Computed values

With DFT (r2SCAN), we obtain for Na2NpN3 in C2/m, monoclinic a mean Bader charge (Na) of 0.85 e, a mean Bader charge (Np) of 2.36 e and a mean Bader charge (N) of -1.35 e.
Calculations on Hf3Ru2Ag in P4/mmm, tetragonal with DFT (r2SCAN) yield a mean Bader charge (Hf) of 1.52 e, a mean Bader charge (Ru) of -1.69 e and a mean Bader charge (Ag) of -1.17 e.
Calculations on PrAuPb in P63/mmc, hexagonal with DFT (r2SCAN) yield a mean Bader charge (Pr) of 1.58 e, a mean Bader charge (Au) of -1.04 e and a mean Bader charge (Pb) of -0.53 e.
With DFT (r2SCAN), we obtain for NiGaSi in F-43m, cubic a mean Bader charge (Ni) of -0.74 e, a mean Bader charge (Ga) of 0.52 e and a mean Bader charge (Si) of 0.22 e.